r²SCAN run on RbPaO3 [Pm-3m] finished: cell volume = 84.15 Å³, number of atoms in the cell = 5
MS1 run on CrCo2PdN [P4/mmm] finished: conventional cell volume (Z = 1) = 56.73 Å³, volume per atom = 11.35 Å³
HSE06+D3(BJ) run on Li2IrI2Br4 [C2/m] finished: unit cell volume (18 atoms) = 452.3 Å³, volume per atom = 25.13 Å³
r²SCAN run on filled skutterudite CeRu4P12 finished: unit cell volume = 524.6 Å³, number of formula units Z = 2, volume per atom = 15.43 Å³
PBEsol run on Zr2CN [P4/mmm] finished: cell volume V = 49.02 Å³, number of atoms in the cell = 4
optB88-vdW run on La6As2PSb3 [C2/m] finished: unit cell volume (24 atoms) = 772.3 Å³
r²SCAN run on U2AsS [R-3m] finished: volume of the conventional unit cell (hexagonal axes) = 283.3 Å³, number of atoms in the cell = 12
r2SCAN+rVV10 run on Ti2CoNi2Si4 [P3m1] finished: unit cell volume (9 atoms) = 122.9 Å³
PBEsol run on ordered Nb2In0.5Al0.5C [Amm2] finished: unit-cell volume (16 atoms) = 238.3 Å³, volume per atom = 14.90 Å³
MEAM (force field) run on MnCoNi6 [P4/mmm] finished: cell volume (Z = 1) = 89.10 Å³
PBE+D3(BJ) run on GaSbSe2Te [R3m] finished: cell volume V (hexagonal axes) = 379.4 Å³, number of atoms in the cell = 15
PET-OMat-S (machine-learned potential) run on SrSi [Pnma] finished: volume of the unit cell (8 atoms) = 221.7 Å³
r2SCAN+rVV10 run on RbBaScBr6 [P21] finished: volume of the conventional unit cell (18 atoms) = 593.3 Å³
PBE+D3(BJ) run on CdZnAsPS6 [P1] finished: conventional cell volume (10 atoms) = 209.7 Å³
PBEsol run on ordered Zn0.8Cd0.2S [I-4m2] finished: unit cell volume = 404.4 Å³, number of atoms in the cell = 20, volume per atom = 20.22 Å³
r2SCAN+rVV10 run on AuOH [Fddd] finished: unit cell volume = 528.6 Å³, number of formula units Z = 16, volume per atom = 11.01 Å³
r2SCAN+rVV10 run on ZnCrF7 [Imma] finished: cell volume (36 atoms) = 470.9 Å³
SOGGA run on NiPd8In5 [Amm2] finished: volume of the unit cell (Z = 2) = 444.6 Å³, volume per atom = 15.88 Å³
r²SCAN run on BaCa3Pd [Pm-3m] finished: unit cell volume (5 atoms) = 195.3 Å³
PBEsol run on MgGa2PbN4 [I-42m] finished: unit-cell volume = 209.2 Å³, number of formula units Z = 2
r²SCAN run on Zn2MoSiN4 [Pc] finished: volume of the conventional unit cell = 663.0 Å³, number of atoms in the cell = 64, volume per atom = 10.36 Å³
RPBE run on Be4B [P4/nmm] finished: cell volume V (10 atoms) = 80.30 Å³, volume per atom = 8.030 Å³
r2SCAN+D4 run on Ho2Te3 [C2/m] finished: conventional cell volume (40 atoms) = 1371 Å³
PET-OMat-S (machine-learned potential) run on Sc2ZrAs2Se2 [Pmmm] finished: unit cell volume = 159.8 Å³, number of atoms in the cell = 7
r²SCAN run on LaBrI2 [P2_1/m] finished: cell volume (8 atoms) = 299.0 Å³
PET-OMat-S (machine-learned potential) run on TbCu2Al3 [P6/mmm] finished: volume of the unit cell = 100.8 Å³, number of formula units Z = 1
MACE-MPA-0 (machine-learned potential) run on Y2Ag2Te [Amm2] finished: unit cell volume = 269.3 Å³, number of atoms in the cell = 10
PET-MAD-S 1.6+D3(BJ) (machine-learned potential) run on MgP4 [P2_1/c] finished: unit-cell volume = 193.4 Å³, number of formula units Z = 2
PET-OMAD-S (machine-learned potential) run on AlGa3N2P2 [P3m1] finished: cell volume = 123.8 Å³, number of formula units Z = 1
PET-OMAD-S (machine-learned potential) run on K2SCl6 [Fm-3m] finished: unit cell volume = 895.3 Å³, number of atoms in the cell = 36
r2SCAN+rVV10 run on C11H17Br2InN4OS [P-1] finished: unit cell volume = 795.5 Å³, number of atoms in the cell = 74
PET-OMat-S (machine-learned potential) run on NbCu3 [P63/mmc] finished: unit cell volume (8 atoms) = 108.9 Å³